Task: estimate the r²SCAN result for Ba2Pd6CuSb (C2/m).
Answer: (ρλ)_max (worst transport axis) 45.9 ×10⁻¹⁶ Ω m²

Q: What does r²SCAN give for hexagonal Ca2PtIn3 (P63/mmc)?
A: The (ρλ)_max (worst transport axis) is 22.6 ×10⁻¹⁶ Ω m².

Task: estimate the r²SCAN result for tetragonal BaMgAlSi2 (I-4m2).
Answer: (ρλ)_max (worst transport axis) 31.1 ×10⁻¹⁶ Ω m²

Task: estimate the r²SCAN result for YTiGe3 (P63/mmc).
Answer: (ρλ)_max (worst transport axis) 32.1 ×10⁻¹⁶ Ω m²

Q: What does r²SCAN give for Mg8Pt2In (C2/m)?
A: The (ρλ)_max (worst transport axis) is 20.2 ×10⁻¹⁶ Ω m².

Q: What does r²SCAN give for tetragonal ScFe2Ge2 (I4/mmm)?
A: The (ρλ)_max (worst transport axis) is 18.5 ×10⁻¹⁶ Ω m² and the spin polarization of the current is 51 %.

Q: What does r²SCAN give for rhombohedral NiPd3As8 (R-3)?
A: The (ρλ)_max (worst transport axis) is 49.4 ×10⁻¹⁶ Ω m².

Q: What does r²SCAN give for orthorhombic LaRuSn2 (Cmcm)?
A: The (ρλ)_max (worst transport axis) is 29.0 ×10⁻¹⁶ Ω m².

Q: What does r²SCAN give for Ba2PtAuIn4 (Amm2)?
A: The (ρλ)_max (worst transport axis) is 26.2 ×10⁻¹⁶ Ω m².

Task: estimate the r²SCAN result for tetragonal LaHfZrIr2 (I-4m2).
Answer: (ρλ)_max (worst transport axis) 20.8 ×10⁻¹⁶ Ω m²

Q: What does r²SCAN give for orthorhombic Tm3Ru2Ge3 (Cmcm)?
A: The (ρλ)_max (worst transport axis) is 51.2 ×10⁻¹⁶ Ω m².

Q: What does r²SCAN give for tetragonal WPt2Zn (P4/mmm)?
A: The (ρλ)_max (worst transport axis) is 13.6 ×10⁻¹⁶ Ω m².